Calculated properties

We ran r2SCAN on CdHgIn2F10 in #2 and found that its lowest optical phonon at the zone centre (negative if imaginary) is 30.96 cm⁻¹, its mean electronic relative permittivity is 2.433 and its long-wavelength refractive index (mean over directions) is 1.560.
We ran PBEsol on K4CdP2 in #166 and found that its lowest optical phonon at the zone centre (negative if imaginary) is 52.43 cm⁻¹, its mean lattice thermal conductivity at 300 K is 1.201 W/(m K), its lattice thermal conductivity across the c axis at 300 K is 1.229 W/(m K), its lattice thermal conductivity along the c axis at 300 K is 1.144 W/(m K) and its mean lattice thermal conductivity at 300 K with a single isotope of each element is 1.205 W/(m K).
We ran EAM (force field) on half-Heusler TiNiPb and found that its lowest optical phonon at the zone centre (negative if imaginary) is 141.3 cm⁻¹.
We ran PET-OMAD-S+D3(BJ) (machine-learned potential) on AlInSbBi in #25 (-2.4% biaxial strain parallel to (010)) and found that its lowest optical phonon at the zone centre (negative if imaginary) is 28.66 cm⁻¹.
We ran r2SCAN on Zr2ZnGa5 in #65 and found that its lowest optical phonon at the zone centre (negative if imaginary) is -40.46 cm⁻¹.
We ran SOGGA on Tl2ZrF6 in #164 and found that its lowest optical phonon at the zone centre (negative if imaginary) is 16.81 cm⁻¹, its mean electronic relative permittivity is 3.121, its long-wavelength refractive index (mean over directions) is 1.767 and its birefringence (extraordinary less ordinary index) is -0.042.
We ran r2SCAN on Cd2Sn2AsSb3 in #5 (+1.5% uniaxial deformation along [100]) and found that its lowest optical phonon at the zone centre (negative if imaginary) is 37.27 cm⁻¹.
We ran r2SCAN on KInTe2 in #140 and found that its lowest optical phonon at the zone centre (negative if imaginary) is 52.26 cm⁻¹, its mean lattice thermal conductivity at 300 K is 1.350 W/(m K), its lattice thermal conductivity across the c axis at 300 K is 0.717 W/(m K), its lattice thermal conductivity along the c axis at 300 K is 2.615 W/(m K) and its mean lattice thermal conductivity at 300 K with a single isotope of each element is 1.361 W/(m K).
We ran PBEsol+U on ScAuO2 in #166 and found that its lowest optical phonon at the zone centre (negative if imaginary) is 105.3 cm⁻¹.
When ScPt2Si2 in #12 is calculated with HSE06, the lowest optical phonon at the zone centre (negative if imaginary) is 91.76 cm⁻¹.
When Mg3BN3 in #123 (+1.2% [110]/[001] shear strain) is calculated with PBEsol, the lowest optical phonon at the zone centre (negative if imaginary) is 145.0 cm⁻¹, the mean lattice thermal conductivity at 300 K is 15.40 W/(m K), the lattice thermal conductivity across the c axis at 300 K is 17.61 W/(m K), the lattice thermal conductivity along the c axis at 300 K is 10.98 W/(m K) and the mean lattice thermal conductivity at 300 K with a single isotope of each element is 15.84 W/(m K).
We ran r2SCAN on 27R-SiC (+1% uniaxial deformation along [0001]) and found that its lowest optical phonon at the zone centre (negative if imaginary) is 102.7 cm⁻¹, its mean electronic relative permittivity is 6.643, its long-wavelength refractive index (mean over directions) is 2.577 and its birefringence (extraordinary less ordinary index) is 0.061. When unstrained SiC (phase not stated) is measured, the electronic permittivity is 6.52 (300 K), the refractive index is 2.654 and the size of the birefringence is 0.043 (single crystal, at 589 nm).
We ran r2SCAN on Sn4C5 in #87 and found that its lowest optical phonon at the zone centre (negative if imaginary) is 109.1 cm⁻¹.
When ScBr2I in #194 (at the lattice parameters of TlBr2I) is calculated with r2SCAN, the lowest optical phonon at the zone centre (negative if imaginary) is -140.4 cm⁻¹.
When Ag2SnPbTe4 in Fmm2 is calculated with PET-OMat-S (machine-learned potential), the lowest optical phonon at the zone centre (negative if imaginary) is 12.62 cm⁻¹.
When La3Au3SbP2H3 in #146 (at the lattice parameters of La3Au3SbAs2H3) is calculated with HSE06, the lowest optical phonon at the zone centre (negative if imaginary) is 50.89 cm⁻¹.
When K2CuAuO4 in #38 (at the lattice parameters of Rb2CuAuO4) is calculated with HSE06, the lowest optical phonon at the zone centre (negative if imaginary) is 55.77 cm⁻¹.
When CsLuSeTe in #160 is calculated with PBEsol, the lowest optical phonon at the zone centre (negative if imaginary) is 52.15 cm⁻¹, the mean electronic relative permittivity is 6.685, the long-wavelength refractive index (mean over directions) is 2.586 and the birefringence (extraordinary less ordinary index) is -0.310.
We ran PET-OMat-S (machine-learned potential) on cubic perovskite BaMoO3 (-1% uniaxial deformation along [001]) and found that its lowest optical phonon at the zone centre (negative if imaginary) is 126.8 cm⁻¹.
We ran PBEsol on BaN2 in C2/c and found that its lowest optical phonon at the zone centre (negative if imaginary) is 89.06 cm⁻¹.
We ran PET-OMat-S+D3(BJ) (machine-learned potential) on Cd3Mn2SeTe4 in #119 (remark: not the ground state) and found that its lowest optical phonon at the zone centre (negative if imaginary) is 27.06 cm⁻¹.
When PbSnSSe in C2/m is calculated with r2SCAN, the lowest optical phonon at the zone centre (negative if imaginary) is -57.52 cm⁻¹.
When Zr2Al in #140 is calculated with PBEsol, the lowest optical phonon at the zone centre (negative if imaginary) is 86.54 cm⁻¹.
We ran HSE06 on Mg2CdHgSe4 in I-4 and found that its lowest optical phonon at the zone centre (negative if imaginary) is 42.34 cm⁻¹.
We ran PBEsol on MnFeIrSn in #47 and found that its lowest optical phonon at the zone centre (negative if imaginary) is 102.1 cm⁻¹.
We ran CHGNet 0.3.0 (machine-learned potential) on InGaAl2N4 in I-4 (-1.5% biaxial strain in the (001) plane) and found that its lowest optical phonon at the zone centre (negative if imaginary) is 152.8 cm⁻¹.
We ran PET-OMat-S (machine-learned potential) on LuZr2N3 in P-3m1 and found that its lowest optical phonon at the zone centre (negative if imaginary) is 114.9 cm⁻¹.
We ran rVV10 on TeSe2 in #12 (+1% uniaxial deformation along [001]) and found that its lowest optical phonon at the zone centre (negative if imaginary) is -73.13 cm⁻¹.
We ran HSE06 on NiAs-type IrSn (+0.5% biaxial strain parallel to (11-20)) and found that its lowest optical phonon at the zone centre (negative if imaginary) is 105.7 cm⁻¹.
When CaYCu2Ge2 in #164 is calculated with HSE06, the lowest optical phonon at the zone centre (negative if imaginary) is 47.85 cm⁻¹.
When Be2C3 in #58 (+3.6% uniaxial deformation along [010]) is calculated with r2SCAN, the lowest optical phonon at the zone centre (negative if imaginary) is 255.2 cm⁻¹, the mean electronic relative permittivity is 6.918 and the long-wavelength refractive index (mean over directions) is 2.630.
When LaAuO2 in R-3m (at 8 GPa) is calculated with r2SCAN, the lowest optical phonon at the zone centre (negative if imaginary) is 83.17 cm⁻¹, the mean electronic relative permittivity is 4.968, the long-wavelength refractive index (mean over directions) is 2.229 and the birefringence (extraordinary less ordinary index) is -0.064.